formula	space group	case	method	remark	result
Nd3FeGaS7	P6_3	at 300 K	DFT (r2SCAN)	-	lattice contribution to the thermal conductivity parallel to a 0.65 W m-1 K-1; κL,b 0.65 W m-1 K-1; lattice part of the thermal conductivity along c 1.3 W m-1 K-1
Sr5SnSe6	C2/m	at 300 K	r²SCAN+rVV10	-	lattice contribution to the thermal conductivity parallel to a 3.3 W m-1 K-1; κL,b 3.1 W m-1 K-1; lattice part of the thermal conductivity along c 3.4 W m-1 K-1
BaCaGa4O8	Imm2	at 300 K	DFT (r2SCAN)	-	phonon thermal conductivity (κph) 2.7 W m-1 K-1; κL (isotopically pure) 2.7 W m-1 K-1; lattice thermal conductivity κL for 100 nm grains 2.1 W m-1 K-1; lattice thermal diffusivity 1.2 mm²/s; CV 2.29 MJ/(m³ K); anharmonic phonon line width in % of frequency (heat-capacity-weighted average) 2.5
BaRh2Ge4S6	Pbca	at 600 K	DFT (r2SCAN)	-	phonon thermal conductivity (κph) 1.8 W m-1 K-1; κL (isotopically pure) 1.8 W m-1 K-1; lattice thermal conductivity κL for 100 nm grains 1.3 W m-1 K-1; lattice thermal diffusivity 0.89 mm²/s; CV 2.01 MJ/(m³ K); anharmonic phonon line width in % of frequency (heat-capacity-weighted average) 2.2
AlCr2VO6	R3	at 600 K	r²SCAN+U	-	lattice contribution to the thermal conductivity parallel to a 10 W m-1 K-1; κL,b 10 W m-1 K-1; lattice part of the thermal conductivity along c 12 W m-1 K-1
In2SnO5	Pnma	at 300 K	DFT (r2SCAN)	-	phonon thermal conductivity (κph) 2.3 W m-1 K-1; κL (isotopically pure) 2.3 W m-1 K-1; lattice thermal conductivity κL for 100 nm grains 1.8 W m-1 K-1; lattice thermal diffusivity 0.87 mm²/s; CV 2.60 MJ/(m³ K); anharmonic phonon line width in % of frequency (heat-capacity-weighted average) 7.7
LaMo3(BO3)4	R32	at 300 K	r²SCAN+U	-	phonon thermal conductivity (κph) 3.0 W m-1 K-1; κL (isotopically pure) 3.0 W m-1 K-1; lattice thermal conductivity κL for 100 nm grains 2.4 W m-1 K-1; lattice thermal diffusivity 1.3 mm²/s; CV 2.34 MJ/(m³ K); anharmonic phonon line width in % of frequency (heat-capacity-weighted average) 2.6
MoNi3	Pmmn	at 600 K	DFT (r2SCAN)	metallic, and in good metals electrons carry most of the heat; by r2SCAN, their part is 34 W/(m K) at 300 K; the lattice part leaves out scattering by electrons, so may be too high	phonon thermal conductivity (κph) 8.7 W m-1 K-1; κL (isotopically pure) 9.3 W m-1 K-1; lattice thermal conductivity κL for 100 nm grains 7.5 W m-1 K-1; lattice thermal diffusivity 2.5 mm²/s; CV 3.51 MJ/(m³ K); anharmonic phonon line width in % of frequency (heat-capacity-weighted average) 1.3
Cu3VTe3Se	R3m	at 600 K	DFT (r2SCAN)	-	lattice contribution to the thermal conductivity parallel to a 2.7 W m-1 K-1; κL,b 2.7 W m-1 K-1; lattice part of the thermal conductivity along c 2.8 W m-1 K-1
BaYAgS3	Cmcm	at 600 K	DFT (r2SCAN)	-	phonon thermal conductivity (κph) 0.98 W m-1 K-1; κL (isotopically pure) 0.98 W m-1 K-1; lattice thermal conductivity κL for 100 nm grains 0.83 W m-1 K-1; lattice thermal diffusivity 0.58 mm²/s; CV 1.67 MJ/(m³ K); anharmonic phonon line width in % of frequency (heat-capacity-weighted average) 6.3
RbPrSe2	R-3m	at 300 K	r²SCAN+rVV10	-	phonon thermal conductivity (κph) 3.2 W m-1 K-1; κL (isotopically pure) 3.2 W m-1 K-1; lattice thermal conductivity κL for 100 nm grains 2.5 W m-1 K-1; lattice thermal diffusivity 2.6 mm²/s; CV 1.23 MJ/(m³ K); anharmonic phonon line width in % of frequency (heat-capacity-weighted average) 1.3
Li3RhH4	Cmcm	at 300 K	DFT (r2SCAN)	-	lattice contribution to the thermal conductivity parallel to a 3.0 W m-1 K-1; κL,b 3.8 W m-1 K-1; lattice part of the thermal conductivity along c 3.5 W m-1 K-1